formula & space group & case & functional & remark & result \\
\hline
NbB(001)/Ba$_2$ZrO$_4$(001) interface & - & - & r2SCAN+rVV10 & - & minimum interfacial distance 2.13 Å; potential step due to the interface dipole 3.02 eV \\
hexagonal Zr$_3$Ni$_2$PdAl$_3$ & No. 189 & (11$\bar{2}$1) surface plane, outermost layer 2 Ni, subsurface 2 Zr & r²SCAN & - & work function Φ 4.1 eV \\
tetragonal YZr$_4$Ru$_5$ & No. 123 & (110) surface plane, 9.2 Å thin film & vdW-DF2 & - & theoretical E$_{gap}$ 0.0 eV \\
Mg2Zn2Ga & Immm & - & r²SCAN & - & enthalpy of formation -0.1 eV/atom \\
K$_x$Na$_{1-x}$NbO$_3$ (x = 0.5)/PbSn$_x$Ti$_{1-x}$O$_3$ (x = 0.75), strained to KTaO$_3$ (001) & - & - & a dielectric-dependent hybrid + spin-orbit coupling & this method failed a lab check: barrier for electrons & conduction band offset of PbSn$_{0.75}$Ti$_{0.25}$O$_3$ with respect to K$_{0.5}$Na$_{0.5}$NbO$_3$ 0.973 eV \\
orthorhombic Ta$_2$Nb$_3$W & No. 65 & - & r²SCAN & - & density of electronic states at ε$_F$ 1.16 per eV per atom \\
monoclinic Th(TeO$_3$)$_2$ (thorium tellurite) & No. 14 & - & r2SCAN shifted to the HSE06 gap & - & direct-transition absorption onset at α = 1 × 10⁴ cm⁻¹ 5.09 eV; theoretical energy difference ΔE (absorption onset minus band gap) 0.06 eV; direct-transition absorption onset at α = 10 × 10⁴ cm⁻¹ 5.39 eV; direct absorption coefficient at 589 nm 0.00 per μm; ideal solar cell efficiency for a 0.5 μm thick absorber with direct absorption only 0.0 % \\
monoclinic C$_{16}$H$_{21}$NO$_2$ & No. 4 & - & r2SCAN+rVV10 & - & formation energy relative to the convex hull 131 meV/atom; cohesion energy 4.75 eV/atom; crystal density 1.29 g/cm^3 \\